Q: What does r2SCAN+SOC give for Nb3Mo2 [I4/mmm]?
A: The N(E) within ~0.4 eV of E_F is 0.800 states/eV per atom.

Task: estimate the r2SCAN+rVV10 result for amorphous Al54La46 oxynitride with 5% N (remark: a learned potential made the glass; this method failed its lab check; its conductivities tend to be low).
Answer: Allen-Feldman thermal conductivity at 100 K 0.382 W/(m·K), Allen-Feldman thermal conductivity at 150 K 0.532 W/(m·K), Allen-Feldman thermal conductivity at 200 K 0.637 W/(m·K), Allen-Feldman thermal conductivity at 250 K 0.712 W/(m·K), Allen-Feldman thermal conductivity at 400 K 0.831 W/(m·K) and Allen-Feldman thermal conductivity at 500 K 0.868 W/(m·K)

Q: What does HSE06 + SOC give for BiIn3S4 [Cc]?
A: The undoped electrical conductivity over relaxation time along the best-conducting direction at 600 K is 0.00028 ×10¹⁸ per Ω m s, the undoped electrical conductivity over relaxation time along the best-conducting direction at 900 K is 0.016 ×10¹⁸ per Ω m s, the undoped electrical conductivity normalised by relaxation time τ (second principal axis, 600 K) is 0.00016 ×10¹⁸ per Ω m s, the undoped electrical conductivity normalised by relaxation time τ (second principal axis, 900 K) is 0.0091 ×10¹⁸ per Ω m s, the smallest eigenvalue of the σ/τ tensor at zero doping and 600 K is 0.00015 ×10¹⁸ per Ω m s and the smallest eigenvalue of the σ/τ tensor at zero doping and 900 K is 0.0082 ×10¹⁸ per Ω m s.

Q: What does DD-RSH-CAM give for N on O's site in Rb2Bi2(SeO3)3F2 [Cm] (site 2a at 0.94 0 0.42)?
A: The trap level E_t − E_v (0/-) is 2.65 eV and the trap depth E_c − E_t (0/-) is 3.29 eV.